## stannite Cu$_{2}$CdGeSe$_{4}$ (I$\bar{4}$2m, tetragonal)
r²SCAN results
vibrational free energy (50 K): 25 meV/atom
vibrational free energy (100 K): 20 meV/atom
vibrational free energy (200 K): -4 meV/atom
vibrational free energy (298 K): -39 meV/atom
vibrational free energy (600 K): -189 meV/atom
vibrational free energy (1000 K): -449 meV/atom

## Ca2 O7 V2 (P$\bar{1}$, triclinic)
r²SCAN results
vibrational free energy (50 K): 71 meV/atom
vibrational free energy (100 K): 70 meV/atom
vibrational free energy (200 K): 61 meV/atom
vibrational free energy (298 K): 45 meV/atom
vibrational free energy (600 K): -41 meV/atom
vibrational free energy (1000 K): -208 meV/atom

## Ga5 W2 (P4/mbm, tetragonal)
r²SCAN results
vibrational free energy (50 K): 28 meV/atom
vibrational free energy (100 K): 23 meV/atom
vibrational free energy (200 K): 3 meV/atom
vibrational free energy (298 K): -29 meV/atom
vibrational free energy (600 K): -169 meV/atom
vibrational free energy (1000 K): -415 meV/atom

## Bi1 Br1 Cd1 Se2 (Pnma, orthorhombic)
r2SCAN+rVV10 results
vibrational free energy (50 K): 18 meV/atom
vibrational free energy (100 K): 10 meV/atom
vibrational free energy (200 K): -19 meV/atom
vibrational free energy (298 K): -61 meV/atom
vibrational free energy (600 K): -233 meV/atom
vibrational free energy (1000 K): -520 meV/atom

## Ga2Te5 (I4/m)
r2SCAN+rVV10 results
vibrational free energy (50 K): 20 meV/atom
vibrational free energy (100 K): 13 meV/atom
vibrational free energy (200 K): -15 meV/atom
vibrational free energy (298 K): -55 meV/atom
vibrational free energy (600 K): -220 meV/atom
vibrational free energy (1000 K): -500 meV/atom

## Ba3 Mg1 Si2 (Ibam, orthorhombic)
r²SCAN results
vibrational free energy (50 K): 23 meV/atom
vibrational free energy (100 K): 16 meV/atom
vibrational free energy (200 K): -10 meV/atom
vibrational free energy (298 K): -48 meV/atom
vibrational free energy (600 K): -207 meV/atom
vibrational free energy (1000 K): -478 meV/atom

## As1 I1 Se1 (P2$_{1}$/c, monoclinic)
r2SCAN+rVV10 results
vibrational free energy (50 K): 21 meV/atom
vibrational free energy (100 K): 13 meV/atom
vibrational free energy (200 K): -16 meV/atom
vibrational free energy (298 K): -56 meV/atom
vibrational free energy (600 K): -223 meV/atom
vibrational free energy (1000 K): -504 meV/atom

## CaZn7O8 (P3m1)
r²SCAN results
vibrational free energy (50 K): 58 meV/atom
vibrational free energy (100 K): 56 meV/atom
vibrational free energy (200 K): 45 meV/atom
vibrational free energy (298 K): 26 meV/atom
vibrational free energy (600 K): -70 meV/atom
vibrational free energy (1000 K): -254 meV/atom

## C$_{18}$H$_{14}$CuN$_{8}$ (P$\bar{1}$, triclinic)
r2SCAN+rVV10 results
vibrational free energy (50 K): 195 meV/atom
vibrational free energy (100 K): 194 meV/atom
vibrational free energy (200 K): 186 meV/atom
vibrational free energy (298 K): 176 meV/atom
vibrational free energy (600 K): 121 meV/atom
vibrational free energy (1000 K): 10 meV/atom

## LaRhGe2 (Cmcm)
r²SCAN results
vibrational free energy (50 K): 25 meV/atom
vibrational free energy (100 K): 20 meV/atom
vibrational free energy (200 K): -2 meV/atom
vibrational free energy (298 K): -36 meV/atom
vibrational free energy (600 K): -184 meV/atom
vibrational free energy (1000 K): -440 meV/atom

## orthorhombic PdSn
r²SCAN results
vibrational free energy (50 K): 22 meV/atom
vibrational free energy (100 K): 17 meV/atom
vibrational free energy (200 K): -8 meV/atom
vibrational free energy (298 K): -44 meV/atom
vibrational free energy (600 K): -200 meV/atom
vibrational free energy (1000 K): -466 meV/atom

## F6 Ru1 Sr1 (P$\bar{1}$, triclinic)
r²SCAN results
vibrational free energy (50 K): 51 meV/atom
vibrational free energy (100 K): 49 meV/atom
vibrational free energy (200 K): 35 meV/atom
vibrational free energy (298 K): 12 meV/atom
vibrational free energy (600 K): -96 meV/atom
vibrational free energy (1000 K): -297 meV/atom

## B10 Ca1 La2 O19 (C2, monoclinic)
r²SCAN results
vibrational free energy (50 K): 117 meV/atom
vibrational free energy (100 K): 116 meV/atom
vibrational free energy (200 K): 111 meV/atom
vibrational free energy (298 K): 101 meV/atom
vibrational free energy (600 K): 45 meV/atom
vibrational free energy (1000 K): -77 meV/atom

## B2 Ce1 Cr1 O6 (R$\bar{3}$, rhombohedral)
r2SCAN+U results
vibrational free energy (50 K): 97 meV/atom
vibrational free energy (100 K): 96 meV/atom
vibrational free energy (200 K): 89 meV/atom
vibrational free energy (298 K): 75 meV/atom
vibrational free energy (600 K): 4 meV/atom
vibrational free energy (1000 K): -140 meV/atom

## L12 HfRh$_{3}$
r²SCAN results
vibrational free energy (50 K): 28 meV/atom
vibrational free energy (100 K): 24 meV/atom
vibrational free energy (200 K): 5 meV/atom
vibrational free energy (298 K): -25 meV/atom
vibrational free energy (600 K): -162 meV/atom
vibrational free energy (1000 K): -403 meV/atom

## Sc2Zr5O13 (R3)
r²SCAN results
vibrational free energy (50 K): 68 meV/atom
vibrational free energy (100 K): 67 meV/atom
vibrational free energy (200 K): 60 meV/atom
vibrational free energy (298 K): 45 meV/atom
vibrational free energy (600 K): -36 meV/atom
vibrational free energy (1000 K): -198 meV/atom

## Ag2 As2 Ca1 Sr1 (P$\bar{3}$m1, trigonal)
r²SCAN results
vibrational free energy (50 K): 21 meV/atom
vibrational free energy (100 K): 15 meV/atom
vibrational free energy (200 K): -12 meV/atom
vibrational free energy (298 K): -50 meV/atom
vibrational free energy (600 K): -211 meV/atom
vibrational free energy (1000 K): -484 meV/atom

## Cs1 F6 Ga3 O6 Se2 (P6$_{3}$mc, hexagonal)
r²SCAN results
vibrational free energy (50 K): 61 meV/atom
vibrational free energy (100 K): 58 meV/atom
vibrational free energy (200 K): 46 meV/atom
vibrational free energy (298 K): 26 meV/atom
vibrational free energy (600 K): -72 meV/atom
vibrational free energy (1000 K): -258 meV/atom

## As3 Sr2 Zn2 (C2/m, monoclinic)
r²SCAN results
vibrational free energy (50 K): 24 meV/atom
vibrational free energy (100 K): 19 meV/atom
vibrational free energy (200 K): -4 meV/atom
vibrational free energy (298 K): -39 meV/atom
vibrational free energy (600 K): -189 meV/atom
vibrational free energy (1000 K): -447 meV/atom

## B2 H6 (P2$_{1}$/c, monoclinic)
r2SCAN+rVV10 results
vibrational free energy (50 K): 218 meV/atom
vibrational free energy (100 K): 217 meV/atom
vibrational free energy (200 K): 210 meV/atom
vibrational free energy (298 K): 200 meV/atom
vibrational free energy (600 K): 153 meV/atom
vibrational free energy (1000 K): 55 meV/atom

## S2 Si1 Sr2 Te2 (P2$_{1}$/m, monoclinic)
r2SCAN+rVV10 results
vibrational free energy (50 K): 31 meV/atom
vibrational free energy (100 K): 25 meV/atom
vibrational free energy (200 K): 2 meV/atom
vibrational free energy (298 K): -32 meV/atom
vibrational free energy (600 K): -178 meV/atom
vibrational free energy (1000 K): -430 meV/atom

## Sr2LaTaN4 (Pmn21)
r²SCAN results
vibrational free energy (50 K): 55 meV/atom
vibrational free energy (100 K): 52 meV/atom
vibrational free energy (200 K): 38 meV/atom
vibrational free energy (298 K): 16 meV/atom
vibrational free energy (600 K): -90 meV/atom
vibrational free energy (1000 K): -287 meV/atom

## Ge1 N3 Ti4 (P6$_{3}$/mmc, hexagonal)
r²SCAN results
vibrational free energy (50 K): 65 meV/atom
vibrational free energy (100 K): 64 meV/atom
vibrational free energy (200 K): 57 meV/atom
vibrational free energy (298 K): 42 meV/atom
vibrational free energy (600 K): -41 meV/atom
vibrational free energy (1000 K): -206 meV/atom

## Dy1 Na1 S2 (R$\bar{3}$m, rhombohedral)
r²SCAN results
vibrational free energy (50 K): 33 meV/atom
vibrational free energy (100 K): 29 meV/atom
vibrational free energy (200 K): 12 meV/atom
vibrational free energy (298 K): -16 meV/atom
vibrational free energy (600 K): -145 meV/atom
vibrational free energy (1000 K): -376 meV/atom